hybrid DFT (HSE06) run on antiferrodistortive STO, Ti vacancy (remark: sensitive to the host's soft mode; the perfect host can distort, which the reference lacks; v_Ti can rearrange into a lower defect; shallow levels aren't counted) finished: most negative stable charge state = -4 e
hybrid DFT (HSE06) run on sinoite (disilicon dinitride oxide), defect pair of F incorporated on the O sublattice and P incorporated on the Si sublattice (remark: some electrons of F_O–P_Si(-4) may be the host's own; F_O–P_Si(-4) may not be converged; shallow levels aren't counted) finished: most negative stable charge state = -4 e
hybrid DFT (HSE06) run on monoclinic ZrO2 (space group P21/c), La on Zr's site next to Mg on Zr's site (remark: shallow levels aren't counted) finished: most negative stable charge state = -3 e
hybrid DFT (HSE06) run on wurtzite gallium nitride (space group P6_3mc, no. 186), defect pair of Zn incorporated on the Ga sublattice and a Ga vacancy (remark: Zn_Ga–v_Ga(-4) may not be converged; Zn_Ga–v_Ga can rearrange into a lower defect; shallow levels aren't counted) finished: most negative stable charge state = -4 e
hybrid DFT (HSE06) run on low quartz (silica), defect pair of C incorporated on the O sublattice and Mg incorporated on the Si sublattice (remark: C_O–Mg_Si(-4) may not be converged; shallow levels aren't counted) finished: most negative stable charge state = -4 e
hybrid DFT (HSE06) run on HfSiO4 (hafnium silicate) (space group I4_1/amd, no. 141), defect pair of F incorporated on the O sublattice and a H interstitial (remark: some electrons of F_O–H_i(-4) may be the host's own; shallow levels aren't counted) finished: most negative stable charge state = -4 e
hybrid DFT (HSE06) run on monoclinic HfO2 (space group P21/c), Mg on Hf's site next to interstitial H (remark: shallow levels aren't counted) finished: most negative stable charge state = -3 e
hybrid DFT (HSE06) run on ordered Hf0.5Zr0.5O2 (space group Pc, no. 7), defect pair of W incorporated on the Hf sublattice and Y incorporated on the Hf sublattice, ordered mixed crystal (remark: some electrons of W_Hf–Y_Hf(-5) may be the host's own; W_Hf–Y_Hf(-5) may not be converged; shallow levels aren't counted) finished: most negative stable charge state = -5 e